First-principles data

Formula	Space group	Theory	Result
VCo4Si5	P3m1	HSE06 hybrid DFT	volume of the unit cell 125.3 Å³; number of atoms in the cell 10; volume per atom 12.53 Å³
ordered Cd0.75Zn0.25S	I-42m	r2SCAN+rVV10	unit cell volume 375.2 Å³; number of atoms in the cell 16; volume per atom 23.45 Å³